| Formula | Space group | Case | Functional | Remark | Result |
|---|---|---|---|---|---|
| monoclinic tungsten trioxide (WO3) | P21/c, monoclinic | Y_W defect | r2SCAN with HSE06 band edges | - | unpaired electrons (charge +2) 1; unpaired electrons (charge 0) 1; unpaired electrons (charge -1) 0.00; unpaired electrons (charge -3) 0.00 |
| RbSbBrF3 | P-1 | Sn on Sb's site | r2SCAN with HSE06 band edges | - | unpaired electrons (charge +1) 0.00; unpaired electrons (charge 0) 1; unpaired electrons (charge -1) 0.00 |
| trigonal molybdenum sulfide selenide (MoSeS) | P-3m1, trigonal | Re_Mo defect | r2SCAN+rVV10 with HSE06 band edges | - | unpaired electrons (charge +1) 0.00; unpaired electrons (charge 0) 1; unpaired electrons (charge -1) 0.00 |
| monoclinic indium antimonate (InSbO4) | P21/c, monoclinic | Si_Sb defect | r2SCAN with HSE06 band edges | - | unpaired electrons (charge 0) 1; unpaired electrons (charge -1) 0.00 |
| orthorhombic Ta2Pd3Se8 | Pbam, orthorhombic | W_Ta defect | r2SCAN with HSE06 band edges | - | unpaired electrons (charge +1) 0.00; unpaired electrons (charge 0) 1 |
| monoclinic CsCdAsSe3 | P21/c, monoclinic | V_Se defect, site 4e at 0.21 0.11 0.47 | r2SCAN+rVV10 with HSE06 band edges | further charges may be stable | unpaired electrons (charge +2) 0.00; unpaired electrons (charge +1) 1; unpaired electrons (charge 0) 0.00 |
| trigonal BaSrZn2O2Se2 | P3m1, trigonal | Cr_Zn defect, site 1c at 2/3 1/3 0.77 | r2SCAN with HSE06 band edges | further charges may be stable | unpaired electrons (charge +2) 2; unpaired electrons (charge +1) 3; unpaired electrons (charge 0) 4; unpaired electrons (charge -1) 5 |
| hexagonal Bi3(TeO6)(BO3) | P63, hexagonal | V_Te defect | r2SCAN with HSE06 band edges | - | unpaired electrons (charge +4) 0.00; unpaired electrons (charge +3) 1; unpaired electrons (charge 0) 0.00; unpaired electrons (charge -1) 1; unpaired electrons (charge -2) 0.00; unpaired electrons (charge -4) 0.00 |
| ferroelectric orthorhombic hafnium oxide | - | Cr_Hf defect | r2SCAN with HSE06 band edges | - | unpaired electrons (charge +2) 0.00; unpaired electrons (charge +1) 1; unpaired electrons (charge 0) 2; unpaired electrons (charge -1) 3; unpaired electrons (charge -2) 4; unpaired electrons (charge -4) 4 |
| monoclinic KAgHfTe2Se | P21/m, monoclinic | Nb_Hf defect | r2SCAN+rVV10 with HSE06 band edges | - | unpaired electrons (charge 0) 1; unpaired electrons (charge -1) 2 |
| monoclinic ScGa7N8 | Cm, monoclinic | N_i defect | r2SCAN with HSE06 band edges | - | unpaired electrons (charge +2) 1; unpaired electrons (charge +1) 2; unpaired electrons (charge 0) 1; unpaired electrons (charge -1) 0.00 |
| KNaNdTaO5 | P4/nmm | Ba on K's site | r2SCAN with HSE06 band edges | further charges may be stable | unpaired electrons (charge +1) 0.00; unpaired electrons (charge 0) 1 |
| monoclinic SrSiN2 | P21/c, monoclinic | Sr_i defect | r2SCAN with HSE06 band edges | further charges may be stable | unpaired electrons (charge +2) 0.00; unpaired electrons (charge +1) 1; unpaired electrons (charge 0) 0.00 |
| GaAl4P5 | Imm2 | P on Ga's site | r2SCAN with HSE06 band edges | - | unpaired electrons (charge +2) 0.00; unpaired electrons (charge +1) 1; unpaired electrons (charge 0) 0.00; unpaired electrons (charge -1) 1 |
| hexagonal WMoSe4 | P-6m2, hexagonal | Ni_W defect | r2SCAN+rVV10 with HSE06 band edges | further charges may be stable | unpaired electrons (charge +1) 1; unpaired electrons (charge 0) 0.00; unpaired electrons (charge -1) 1 |
| C11H16Cl3N5Pd | P-1 | Cl vacancy, site 2i at 0.33 0.46 0.28 | r2SCAN+rVV10 with HSE06 band edges | - | unpaired electrons (charge +1) 0.00; unpaired electrons (charge 0) 1; unpaired electrons (charge -1) 0.00 |